First-principles data

Task: estimate the r²SCAN with HSE06 band edges result for Mg on In's site in CaInF5 (C2/c) (remark: further charges may be stable).
Answer: unpaired electron count at charge 0 1 and unpaired electron count at charge -1 0.00

Q: What does r²SCAN+rVV10 with HSE06 band edges give for Mg on the Al site (MgAl) in magnesium aluminum sulfide MgAl₂S₄ (R3̄m, No. 166) (remark: further charges may be stable)?
A: The unpaired electron count at charge 0 is 1 and the unpaired electron count at charge -1 is 0.00.

Q: What does r²SCAN with HSE06 band edges give for Ga on Ge's site in alpha-cristobalite GeO2 (P41212)?
A: The unpaired electron count at charge +2 is 1, the unpaired electron count at charge +1 is 0.00, the unpaired electron count at charge 0 is 1 and the unpaired electron count at charge -1 is 0.00.

Q: What does r²SCAN with HSE06 band edges give for Mo on the W site (MoW) in triclinic WO₃ (P1̄, No. 2) (2i site at (0.26, 0.03, 0.78))?
A: The unpaired electron count at charge +3 is 1, the unpaired electron count at charge +2 is 0.00 and the unpaired electron count at charge 0 is 0.00.

Task: estimate the r²SCAN+rVV10 with HSE06 band edges result for a missing Ga atom (VGa) in Ga₂TeSe₂ (I4₁md, No. 109).
Answer: unpaired electron count at charge +1 0.00, unpaired electron count at charge 0 1, unpaired electron count at charge -1 0.00, unpaired electron count at charge -2 1 and unpaired electron count at charge -3 0.00

Q: What does r²SCAN with HSE06 band edges give for La on the Pd site (LaPd) in lanthanum palladium oxide La₂Pd₂O₅ (P4₂/m, No. 84) (remark: further charges may be stable)?
A: The unpaired electron count at charge +1 is 0.00 and the unpaired electron count at charge 0 is 1.

Q: What does r²SCAN with HSE06 band edges give for a missing Zn atom (VZn) in ordered Mg₀.₄Zn₀.₆Se₀.₂S₀.₈ (I4̄m2, No. 119) (2a site at (0, 0, 0)) (remark: further charges may be stable)?
A: The unpaired electron count at charge +4 is 0.00, the unpaired electron count at charge +2 is 0.00, the unpaired electron count at charge 0 is 0.00, the unpaired electron count at charge -1 is 1 and the unpaired electron count at charge -2 is 0.00.

Q: What does r²SCAN with HSE06 band edges give for a Cu interstitial (Cuᵢ) in alpha-AgI₃O₈?
A: The unpaired electron count at charge +2 is 1, the unpaired electron count at charge +1 is 0.00 and the unpaired electron count at charge -1 is 0.00.

Q: What does r²SCAN with HSE06 band edges give for a F interstitial (Fᵢ) in cesium hafnium fluoride Cs₂HfF₆ (P3̄m1, No. 164) (remark: further charges may be stable)?
A: The unpaired electron count at charge 0 is 1 and the unpaired electron count at charge -1 is 0.00.

Task: estimate the r²SCAN with HSE06 band edges result for Mg on La's site in La3BeAlS7 (P63).
Answer: unpaired electron count at charge +1 0.00, unpaired electron count at charge 0 1 and unpaired electron count at charge -1 0.00

Q: What does r²SCAN with HSE06 band edges give for interstitial N in In2(CN2)3 (R-3c) (remark: further charges may be stable)?
A: The unpaired electron count at charge +3 is 0.00, the unpaired electron count at charge +2 is 1, the unpaired electron count at charge +1 is 0.00, the unpaired electron count at charge 0 is 1, the unpaired electron count at charge -1 is 0.00 and the unpaired electron count at charge -3 is 0.00.

Task: estimate the r²SCAN with HSE06 band edges result for Ni on the In site (NiIn) in ordered In₀.₂₅Al₀.₇₅P (P4̄3m, No. 215).
Answer: unpaired electron count at charge +1 2, unpaired electron count at charge 0 3, unpaired electron count at charge -1 2 and unpaired electron count at charge -2 1

Q: What does r²SCAN with HSE06 band edges give for N on the O site (NO) in sodium praseodymium oxide NaPrO₂ (I4₁/amd, No. 141) (remark: further charges may be stable)?
A: The unpaired electron count at charge +3 is 2, the unpaired electron count at charge +2 is 1, the unpaired electron count at charge 0 is 1 and the unpaired electron count at charge -1 is 0.00.

Q: What does r²SCAN with HSE06 band edges give for a missing Si atom (VSi) in barium silver silicide Ba₂AgSi₃ (Fddd, No. 70) (Wyckoff position 32h (0.11, 0.3, 0.88)) (remark: further charges may be stable)?
A: The unpaired electron count at charge +1 is 1 and the unpaired electron count at charge 0 is 0.00.

Task: estimate the r²SCAN with HSE06 band edges result for Mn on the Zn site (MnZn) in wurtz-stannite Cu₂ZnSiS₄.
Answer: unpaired electron count at charge 0 5

Q: What does r²SCAN with HSE06 band edges give for Ni on the vanadium site (Ni(V)) in bismuth vanadium oxide Bi₄V₂O₁₁ (P1̄, No. 2)?
A: The unpaired electron count at charge +2 is 1, the unpaired electron count at charge 0 is 1, the unpaired electron count at charge -2 is 3 and the unpaired electron count at charge -3 is 2.

Task: estimate the r²SCAN with HSE06 band edges result for Fe on the Zn site (FeZn) in ordered ZnGe₀.₅Si₀.₅P₂ (I4̄, No. 82) (Wyckoff site 2c, atomic coordinates 0, 0.5, 0.25).
Answer: unpaired electron count at charge +1 5, unpaired electron count at charge 0 4 and unpaired electron count at charge -1 3

Task: estimate the r²SCAN with HSE06 band edges result for N on the O site (NO) in beta-K₂CO₃ (8f site at (0.17, 0.4, 0.69)).
Answer: unpaired electron count at charge 0 1 and unpaired electron count at charge -1 0.00

Task: estimate the r²SCAN with HSE06 band edges result for Cl on the O site (ClO) in K₂Cd(SeO₃)₂ (R3̄m, No. 166).
Answer: unpaired electron count at charge +1 0.00, unpaired electron count at charge 0 1 and unpaired electron count at charge -1 0.00

Task: estimate the r²SCAN with HSE06 band edges result for La on Sr's site in BaSr2F6 (I4/mmm) (remark: further charges may be stable).
Answer: unpaired electron count at charge +1 0.00 and unpaired electron count at charge 0 1

Q: What does r²SCAN with HSE06 band edges give for B at a substitutional site (BC) in diamond (C)?
A: The unpaired electron count at charge 0 is 1 and the unpaired electron count at charge -1 is 0.00.

Q: What does r²SCAN with HSE06 band edges give for N on the O site (N(O)) in copper magnesium vanadium oxide CuMgVO₄ (Cmcm, No. 63) (8f site at (0, 0.24, 0.53)) (remark: further charges may be stable)?
A: The unpaired electron count at charge 0 is 1 and the unpaired electron count at charge -1 is 0.00.

Q: What does r²SCAN with HSE06 band edges give for C on the N site (CN) in ordered ZnGe₀.₅Si₀.₅N₂ (P2₁, No. 4) (2a site at (0.44, 0.87, 0.39))?
A: The unpaired electron count at charge +3 is 0.00, the unpaired electron count at charge +1 is 0.00, the unpaired electron count at charge 0 is 1 and the unpaired electron count at charge -1 is 0.00.

Task: estimate the r²SCAN with HSE06 band edges result for N on O's site in BaGe2O5 (Cmce) (site 8f at 0 0.17 0.4).
Answer: unpaired electron count at charge +3 0.00, unpaired electron count at charge +2 1, unpaired electron count at charge +1 0.00, unpaired electron count at charge 0 1 and unpaired electron count at charge -1 0.00

Task: estimate the r²SCAN with HSE06 band edges result for an O interstitial (Oᵢ) in geikielite (MgTiO₃) (R3̄, No. 148) (remark: further charges may be stable).
Answer: unpaired electron count at charge +4 0.00, unpaired electron count at charge +3 1, unpaired electron count at charge +1 1, unpaired electron count at charge 0 0.00 and unpaired electron count at charge -2 0.00

Q: What does r²SCAN with HSE06 band edges give for F on the O site (FO) in magnesium scandium gallium oxide MgScGaO₄ (Imma, No. 74) (Wyckoff position 8h (0, 0.01, 0.25)) (remark: further charges may be stable)?
A: The unpaired electron count at charge +1 is 0.00 and the unpaired electron count at charge 0 is 1.

Task: estimate the r²SCAN with HSE06 band edges result for an O interstitial (Oᵢ) in calcium aluminum oxide Ca₂Al₂O₅ (Fmmm, No. 69) (remark: further charges may be stable).
Answer: unpaired electron count at charge 0 0.00, unpaired electron count at charge -1 1 and unpaired electron count at charge -2 0.00

Task: estimate the r²SCAN with HSE06 band edges result for a missing O atom (VO) in Sr₃GeO₅ (P4/ncc, No. 130) (Wyckoff site 4c, atomic coordinates 0.25, 0.25, 0.29) (remark: further charges may be stable).
Answer: unpaired electron count at charge +2 0.00, unpaired electron count at charge +1 1 and unpaired electron count at charge 0 0.00

Q: What does r²SCAN with HSE06 band edges give for N on the O site (NO) in AlSiO₃ (P3̄1m, No. 162) (remark: further charges may be stable)?
A: The unpaired electron count at charge 0 is 1 and the unpaired electron count at charge -1 is 0.00.

Q: What does r²SCAN+rVV10 with HSE06 band edges give for Sb on the Sr site (SbSr) in SrSbS₂F (P1̄, No. 2) (2i site at (0.23, 0.48, 0.11))?
A: The unpaired electron count at charge +1 is 0.00, the unpaired electron count at charge 0 is 1 and the unpaired electron count at charge -1 is 0.00.

Task: estimate the r²SCAN with HSE06 band edges result for C on the O site (CO) in calcium tungsten oxide Ca₃WO₆ (R3̄, No. 148) (18f site at (0.03, 0.19, 0.4)) (remark: further charges may be stable).
Answer: unpaired electron count at charge +4 0.00, unpaired electron count at charge +2 0.00, unpaired electron count at charge +1 1, unpaired electron count at charge -1 1 and unpaired electron count at charge -2 0.00

Q: What does r²SCAN+rVV10 with HSE06 band edges give for N on the Te site (NTe) in Cu₂MgSiTe₃S (Cm, No. 8) (at (0.13, 0.24, 0.74) on the 4b Wyckoff position) (remark: further charges may be stable)?
A: The unpaired electron count at charge 0 is 1 and the unpaired electron count at charge -1 is 0.00.